compound  symmetry  system  method  result  lab value
hexagonal lanthana (La2O3)  P-3m1  -  PBEsol  entropy at 298.15 K 130.05 J/(mol K)  standard entropy = 128.1 J/(mol K) (298 K)
CsRb3F4  Pm-3m  -  PET-OMAD-S (machine-learned potential)  mean linear thermal expansion coefficient at 300 K 34.92 10⁻⁶/K; mean Grüneisen parameter at 300 K 1.648; heat capacity at constant pressure at 300 K 203.12 J/(mol K); entropy at 298.15 K 341.84 J/(mol K)  -
B20 CoSi  P213  -  PET-OMAD-S (machine-learned potential)  lowest optical phonon at the zone centre (negative if imaginary) 186.4 cm⁻¹; mean linear thermal expansion coefficient at 300 K 8.816 10⁻⁶/K; mean Grüneisen parameter at 300 K 1.791; heat capacity at constant pressure at 300 K 43.00 J/(mol K); entropy at 298.15 K 41.20 J/(mol K)  linear thermal expansion coefficient = 11.1 10⁻⁶/K (293 to 1073 K), heat capacity = 10.6 cal/(mol K) (293 K), standard entropy = 42.7 J/(mol K) (298 K)
BaAuPb3  I4mm  element: Ba  a learned potential, harmonic, on a structure that the potential relaxed and DFT didn't  ratio of the lowest phonon gap's upper edge to its lower (1 if there is no gap) by a learned potential 1.1; zero-point energy by a learned potential 12.9 meV per atom; vibrational entropy at 298 K by a learned potential 279.0 J/(mol K); mean frequency of Ba's vibrations by a learned potential 58 cm⁻¹; root-mean-square displacement of Ba along one axis at 298 K by a learned potential 0.159 Å  -
B3 zinc(II) oxide (ZnO)  -  -  PBEsol  mean linear thermal expansion coefficient at 300 K 3.505 10⁻⁶/K; mean Grüneisen parameter at 300 K 0.542; heat capacity at constant pressure at 300 K 40.26 J/(mol K); entropy at 298.15 K 45.10 J/(mol K)  ZnO (P63mc): linear thermal expansion coefficient = 3 10⁻⁶/K (ceramic, 298 K, 0.5% porosity), Grüneisen parameter = 0.81; ZnO (hexagonal, P63mc): heat capacity = 40.2 J/(mol K) (single crystal); ZnO (zincite, P63mc): standard entropy = 43.64 J/(mol K) (298 K)
chalcopyrite AgAlS2  I-42d  -  PET-OMAD-S (machine-learned potential)  lowest optical phonon at the zone centre (negative if imaginary) 35.30 cm⁻¹; mean linear thermal expansion coefficient at 300 K 3.661 10⁻⁶/K; mean Grüneisen parameter at 300 K 0.443; heat capacity at constant pressure at 300 K 88.12 J/(mol K); entropy at 298.15 K 126.44 J/(mol K)  -
rhombohedral aluminium carbide (Al4C3)  -  under 20 GPa pressure  PET-OMAD-S (machine-learned potential)  lowest optical phonon at the zone centre (negative if imaginary) 154.6 cm⁻¹; mean linear thermal expansion coefficient at 300 K 3.224 10⁻⁶/K; thermal expansion coefficient across the c axis at 300 K 3.031 10⁻⁶/K; thermal expansion coefficient along the c axis at 300 K 3.610 10⁻⁶/K; mean Grüneisen parameter at 300 K 0.925; heat capacity at constant pressure at 300 K 108.01 J/(mol K)  Al4C3 (R-3m) at ambient pressure: heat capacity = 116.08 J/(mol K) (298.15 K)
monoclinic TiVSe<sub>4</sub>  P2/m  double counting: fixed, kelvin: 600  PBEsol+DMFT at 600 K with a fixed double counting  magnetic ions' share of the states at the poorer edge of the gap by DMFT, taken as 0 if there is no gap or a wide band sets it 0.0 %; electronic heat capacity coefficient by DMFT 19.2 mJ/(mol K²)  -